First-principles data

| formula | space group | theory | result |
|---|---|---|---|
| GaZnAu2Ca | No. 119 | r2SCAN meta-GGA | unscreened plasma energy of the conduction electrons 6.33 eV; lowest of the three principal unscreened plasma energies 5.50 eV; position of the lowest plasmon resonance 11.10 eV; −Re(ε)/Im(ε) at a wavelength of 633 nm 1.2; solar-weighted absorptance of an optically thick sample 25 %; daylight transmittance of a 10 nm film 31 % |
| Zn5La6Sb | No. 65 | r2SCAN meta-GGA | unscreened plasma energy of the conduction electrons 2.38 eV; lowest of the three principal unscreened plasma energies 2.23 eV; position of the lowest plasmon resonance 12.12 eV; −Re(ε)/Im(ε) at a wavelength of 633 nm 0.38; solar-weighted absorptance of an optically thick sample 40 %; daylight transmittance of a 10 nm film 26 % |
| AuAs3 | Pmm2 | r2SCAN meta-GGA | unscreened plasma energy of the conduction electrons 7.46 eV; lowest of the three principal unscreened plasma energies 6.34 eV; position of the lowest plasmon resonance 18.17 eV; −Re(ε)/Im(ε) at a wavelength of 633 nm 0.28; solar-weighted absorptance of an optically thick sample 27 %; daylight transmittance of a 10 nm film 16 % |
| Sn2Cu2Pr | No. 129 | r2SCAN meta-GGA | unscreened plasma energy of the conduction electrons 4.60 eV; lowest of the three principal unscreened plasma energies 3.74 eV; position of the lowest plasmon resonance 13.29 eV; solar-weighted absorptance of an optically thick sample 41 %; daylight transmittance of a 10 nm film 21 %; spectral extent of optical hyperbolicity 0.00 eV |